DFT results

Formula & Space group & Theory & Result \\
\hline
CaIr3Si2 & P6/mmm & r2SCAN meta-GGA & unscreened plasma energy of free electrons 6.38 eV; least unscreened plasma energy over polarisations 3.52 eV; lowest plasmon 19.25 eV; plasmonic quality −ε1/ε2 at 633 nm 0.50; sunlight absorbed by an opaque piece 36 % \\
CaScZn10 & Pmmm & r2SCAN meta-GGA & unscreened plasma energy of free electrons 5.19 eV; least unscreened plasma energy over polarisations 4.58 eV; lowest plasmon 11.77 eV; sunlight absorbed by an opaque piece 38 %; daylight through a 10 nm film 19 %; width of hyperbolic range 0.00 eV \\
LaAuGe & P6$_{3}$mc, no. 186 & r2SCAN meta-GGA & unscreened plasma energy of free electrons 1.54 eV; least unscreened plasma energy over polarisations 0.95 eV; lowest plasmon 12.88 eV; plasmonic quality −ε1/ε2 at 633 nm 0.04; sunlight absorbed by an opaque piece 47 %; daylight through a 10 nm film 30 % \\
HgH & Fddd, no. 70 & r²SCAN+rVV10 & unscreened plasma energy of free electrons 1.51 eV; least unscreened plasma energy over polarisations 0.03 eV; lowest plasmon 5.97 eV; interband onset 0.90 eV; sunlight absorbed by an opaque piece 57 %; daylight through a 10 nm film 27 % \\